Simulation summary

## NASICON-type calcium zirconium phosphate
r2SCAN shifted to the HSE06 gap results
lowest photon energy with direct absorption coefficient α_dir ≥ 1 μm⁻¹: 6.31 eV
computed absorption onset relative to the band gap: 0.11 eV
lowest photon energy with direct absorption coefficient α_dir ≥ 10 μm⁻¹: 6.64 eV
α_direct at λ = 589 nm: 0.00 per μm
limiting efficiency of a 0.5-micrometre-thick solar cell based on the direct absorption spectrum: 0.0 %

## LuOF (P21/c)
r²SCAN results
heat of formation: -4.15 eV per atom

## BaY4Si5O17 (P21/m, no. 11), Y_{Ba} center
HSE06 results
trap level Et − Ev (0/+1): 5.84 eV
trap depth Ec − Et (0/+1): 0.81 eV

## Ca2AsI (R-3m), temperature: 300
Boltzmann equation in PET-MAD, on a structure that the potential relaxed and DFT didn't results
off-diagonal share of the lattice thermal conductivity at room temperature in an MLIP-based BTE calculation: 3.48 %
fraction of the scattering of heat-carrying phonons arising from four-phonon (4ph) processes at room temperature in a Boltzmann transport calculation with a machine learning interatomic potential (MLIP): 15.0 %
phonon MFP at 50% of cumulative κL at room temperature from the Boltzmann transport equation with an MLIP: 8.6 nm
MLIP lattice thermal conductivity in the a direction at room temperature from the phonon BTE: 2.31 W m⁻¹ K⁻¹
phononic thermal conductivity κph parallel to the crystallographic b axis at room temperature from the BTE with a machine learning potential (MLP): 2.31 W m⁻¹ K⁻¹
κL,c(300 K) from MLIP + phonon BTE: 1.34 W m⁻¹ K⁻¹

## YAG (Y3Al5O12) (Ia-3d), N on O's site
r2SCAN with HSE06 band edges results
trap level Et − Ev (−1/0): 2.85 eV
trap depth Ec − Et (−1/0): 3.40 eV

## Sr3CaO4 (Pm-3m, no. 221)
r²SCAN results
static relative permittivity: 39.2

## La3Mg2TaO9 (P21/c, no. 14)
r²SCAN results
cutoff MFP giving half of the total lattice thermal conductivity at room temperature by the BTE with the r2SCAN meta-GGA: 38.6 nm
average LTC at room temperature excluding isotope scattering, from r2SCAN Boltzmann transport calculations: 2.84 W m⁻¹ K⁻¹
four-phonon contribution to the total scattering rate of heat-carrying phonons at room temperature (BTE, r2SCAN): 4.2 %

## Cd5ZnSeS3Te2 (Cm, no. 8)
Stillinger-Weber (force field) results
volume per atom: 27.3 Å^3/atom

## Cs3SbS4·H2O (P21/c, no. 14), (100)-oriented surface, terminated by S over Cs, from the bulk band edges
r2SCAN+rVV10 results
surface electron affinity (EA): 2.66 eV

## cubic LaCd(111)/TiO2(101) [P42/mnm]
r2SCAN+rVV10 results
remark: this method failed a lab check: work of separation
work of separation W_sep: 1.97 J/m^2

## Rh3Cu7 (C2/m, no. 12), (110)-oriented surface, t_film = 7.0 Å
WC results
remark: doubtful: it includes the strain energy of another functional's geometry
surface energy γ: 2.40 J/m^2

## CeGa2 (P6/mmm, no. 191), (20-21)-oriented surface
r²SCAN results
E_vac − EF: 3.84 eV

## film of Ba3Re on amorphous ZrO2
r²SCAN results
remark: a learned potential made the glass; this method failed a lab check: effective work function on HfO₂
effective work function: 3.564 eV

## glassy Y2O3, Cu_{i} center, site-averaged
HSE06 results
remark: this method missed its lab check; a learned potential made the glass; only 1 of 5 sites gave a value
vertical charge transition level above the VBM, charge +1 to 0: 5.18 eV
vertical (Franck–Condon) +1 → 0 transition level below the CBM: 0.04 eV

## potassium dithiomolybdate (K2MoO2S2) (C2/c, no. 15)
r2SCAN+rVV10 results
constant-volume specific heat capacity at 298 K: 0.551 J g⁻¹ K⁻¹

## Ba2LuFeO6 (Fm-3m, no. 225)
HSE06 results
maximum absolute site-projected moment within Fe spheres: 2.77 Bohr magnetons

## C12H16CaCl2N4O4 (C2/c, no. 15)
r2SCAN+rVV10 results
absolute value of the nuclear quadrupole coupling constant of chlorine: 4.29 MHz
highest zero-field quadrupole resonance frequency of the Cl nuclei: 2.29 MHz

## NbPtGa (F-43m), +2% uniaxial strain along [001], other dimensions held
HSE06 results
computed band-gap energy: 0.97 eV

## amorphous Al53La47 oxide
r2SCAN+rVV10 results
remark: a learned potential made the glass; this method failed its lab check; its conductivities tend to be low
harmonic Allen-Feldman heat conductivity at room temperature: 0.782 W m⁻¹ K⁻¹
thermal diffusivity at room temperature: 0.364 mm²/s

## La2PdCuGe2 (P-6m2)
HSE06 results
volume per atom: 22.8 Å^3/atom

## RhPtAs (F-43m, no. 216)
r²SCAN results
heat of formation: -0.33 eV per atom

## C7H10FN3O3S (P-1, no. 2)
r2SCAN+rVV10 shifted to the HSE06 gap results
real part of the refractive index at 589 nm with the electric field 29° off the b axis: 1.58
n(589 nm) at 38° from c: 1.74
n(589 nm) at 8° from the a axis: 1.79

## Y3Rh7Cu2 (R-3m, no. 166)
r²SCAN results
unscreened intraband plasma energy: 3.06 eV
smallest principal value of unscreened ħω_p: 1.79 eV
lowest bulk plasmon energy: 10.31 eV
−Re(ε)/Im(ε) at a wavelength of 633 nm: 0.38
solar absorptance of an opaque sample: 33 %
T_lum (film thickness 10 nm): 19 %

## RbHgPuTe3 (P21/m, no. 11)
r2SCAN+rVV10 results
energy above the convex hull: 16 meV per atom
crystal binding energy relative to isolated atoms: 3.14 eV per atom
mass density: 6.82 g cm⁻³
DFT+SOC formation energy: -0.993 eV per atom